Computed values

| Compound | Space group | Theory | Result |
|---|---|---|---|
| La2Ag4Zn5 | Fmmm | r2SCAN | lanthanum 5d density of states at the Fermi energy per eV per lanthanum atom 1.09; lanthanum 4f density of states at the Fermi energy per eV per lanthanum atom 0.12; silver 4d density of states at the Fermi energy per eV per silver atom 0.041; zinc 3d density of states at the Fermi energy per eV per zinc atom 0.007 |
| La12Fe6Bi | Im-3 | r2SCAN | lanthanum 5d density of states at the Fermi energy per eV per lanthanum atom 0.74; lanthanum 4f density of states at the Fermi energy per eV per lanthanum atom 0.076; iron 3d density of states at the Fermi energy per eV per iron atom 0.57; bismuth 6s density of states at the Fermi energy per eV per bismuth atom 0.027; bismuth 6p density of states at the Fermi energy per eV per bismuth atom 0.23 |
| CrCo2ZnN | P4/mmm | r2SCAN | chromium 3d density of states at the Fermi energy per eV per chromium atom 0.94; cobalt 3d density of states at the Fermi energy per eV per cobalt atom 0.55; zinc 3d density of states at the Fermi energy per eV per zinc atom 0.006; nitrogen 2p density of states at the Fermi energy per eV per nitrogen atom 0.096 |
| LaSc2Zr | R3m | r2SCAN | lanthanum 5d density of states at the Fermi energy per eV per lanthanum atom 1.05; lanthanum 4f density of states at the Fermi energy per eV per lanthanum atom 0.14; scandium 3d density of states at the Fermi energy per eV per scandium atom 0.81; zirconium 4d density of states at the Fermi energy per eV per zirconium atom 1.07 |
| Mn5Pd6Ge | C2/m | r2SCAN | manganese 3d density of states at the Fermi energy per eV per manganese atom 0.24; palladium 4d density of states at the Fermi energy per eV per palladium atom 0.14; germanium 4s density of states at the Fermi energy per eV per germanium atom 0.045; germanium 4p density of states at the Fermi energy per eV per germanium atom 0.56 |
| CaPd4Sn12 | Im-3 | r2SCAN | calcium 3d density of states at the Fermi energy per eV per calcium atom 0.27; palladium 4d density of states at the Fermi energy per eV per palladium atom 0.099; tin 5s density of states at the Fermi energy per eV per tin atom 0.047; tin 5p density of states at the Fermi energy per eV per tin atom 0.50 |
| HfTiRuIr | F-43m | r2SCAN | hafnium 5d density of states at the Fermi energy per eV per hafnium atom 0.39; titanium 3d density of states at the Fermi energy per eV per titanium atom 1.09; ruthenium 4d density of states at the Fermi energy per eV per ruthenium atom 0.71; iridium 5d density of states at the Fermi energy per eV per iridium atom 0.59 |
| BaCo2P2 | I4/mmm | r2SCAN | barium 5d density of states at the Fermi energy per eV per barium atom 0.36; cobalt 3d density of states at the Fermi energy per eV per cobalt atom 0.59; phosphorus 3p density of states at the Fermi energy per eV per phosphorus atom 0.31 |
| Zr4Ni3Al16 | P4/mmm | r2SCAN | zirconium 4d density of states at the Fermi energy per eV per zirconium atom 0.87; nickel 3d density of states at the Fermi energy per eV per nickel atom 0.34; aluminum 3p density of states at the Fermi energy per eV per aluminum atom 0.20 |
| CoZn2Ga | Pmmn | r2SCAN | cobalt 3d density of states at the Fermi energy per eV per cobalt atom 1.07; zinc 3d density of states at the Fermi energy per eV per zinc atom 0.010; gallium 4s density of states at the Fermi energy per eV per gallium atom 0.054; gallium 4p density of states at the Fermi energy per eV per gallium atom 0.28 |
| Y2Ir4ZnSi3 | P-4m2 | r2SCAN | yttrium 4d density of states at the Fermi energy per eV per yttrium atom 0.95; iridium 5d density of states at the Fermi energy per eV per iridium atom 0.48; zinc 3d density of states at the Fermi energy per eV per zinc atom 0.026; silicon 3p density of states at the Fermi energy per eV per silicon atom 0.53 |
| SmAuAl | Pnma | r2SCAN | samarium 5d density of states at the Fermi energy per eV per samarium atom 0.89; gold 5d density of states at the Fermi energy per eV per gold atom 0.10; aluminum 3p density of states at the Fermi energy per eV per aluminum atom 0.53 |
| Mg3Rh2Zn4 | C2/m | r2SCAN | rhodium 4d density of states at the Fermi energy per eV per rhodium atom 0.45; zinc 3d density of states at the Fermi energy per eV per zinc atom 0.005 |
| BaSr2Ca9 | P4/mmm | r2SCAN | barium 5d density of states at the Fermi energy per eV per barium atom 1.23; strontium 4d density of states at the Fermi energy per eV per strontium atom 0.95; calcium 3d density of states at the Fermi energy per eV per calcium atom 0.62 |
| TiRhGe | Ima2 | r2SCAN | titanium 3d density of states at the Fermi energy per eV per titanium atom 1.04; rhodium 4d density of states at the Fermi energy per eV per rhodium atom 0.66; germanium 4s density of states at the Fermi energy per eV per germanium atom 0.025; germanium 4p density of states at the Fermi energy per eV per germanium atom 0.17 |
| Ti2Ta2Ir | I4/mmm | r2SCAN | titanium 3d density of states at the Fermi energy per eV per titanium atom 0.79; tantalum 5d density of states at the Fermi energy per eV per tantalum atom 0.97; iridium 5d density of states at the Fermi energy per eV per iridium atom 0.33 |
| TiPd2Pt | Amm2 | r2SCAN | titanium 3d density of states at the Fermi energy per eV per titanium atom 0.37; palladium 4d density of states at the Fermi energy per eV per palladium atom 0.15; platinum 5d density of states at the Fermi energy per eV per platinum atom 0.12 |
| Sc4PtCu3 | R-3m | r2SCAN | scandium 3d density of states at the Fermi energy per eV per scandium atom 0.72; platinum 5d density of states at the Fermi energy per eV per platinum atom 0.13; copper 3d density of states at the Fermi energy per eV per copper atom 0.12 |
| CuNiTeO6 | P4_2nm | r2SCAN+U | copper 3d density of states at the Fermi energy per eV per copper atom 0.073; nickel 3d density of states at the Fermi energy per eV per nickel atom 0.15; tellurium 5s density of states at the Fermi energy per eV per tellurium atom 0.002; tellurium 5p density of states at the Fermi energy per eV per tellurium atom 0.007; oxygen 2p density of states at the Fermi energy per eV per oxygen atom 0.059 |
| Sc8RhPt2 | C2/m | r2SCAN | scandium 3d density of states at the Fermi energy per eV per scandium atom 0.78; platinum 5d density of states at the Fermi energy per eV per platinum atom 0.12; rhodium 4d density of states at the Fermi energy per eV per rhodium atom 0.14 |
| LaCu3Si | I4mm | r2SCAN | lanthanum 5d density of states at the Fermi energy per eV per lanthanum atom 1.18; lanthanum 4f density of states at the Fermi energy per eV per lanthanum atom 0.081; copper 3d density of states at the Fermi energy per eV per copper atom 0.11; silicon 3p density of states at the Fermi energy per eV per silicon atom 0.55 |
| Sr2CuN | Cmcm | r2SCAN | strontium 4d density of states at the Fermi energy per eV per strontium atom 0.081; copper 3d density of states at the Fermi energy per eV per copper atom 0.017; nitrogen 2p density of states at the Fermi energy per eV per nitrogen atom 0.088 |
| Y8Se3S4 | C2/m | r2SCAN | yttrium 4d density of states at the Fermi energy per eV per yttrium atom 0.66; selenium 4p density of states at the Fermi energy per eV per selenium atom 0.065; sulfur 3p density of states at the Fermi energy per eV per sulfur atom 0.056 |
| V4Rh5Cu | P4/mmm | r2SCAN | vanadium 3d density of states at the Fermi energy per eV per vanadium atom 1.20; rhodium 4d density of states at the Fermi energy per eV per rhodium atom 0.44; copper 3d density of states at the Fermi energy per eV per copper atom 0.27 |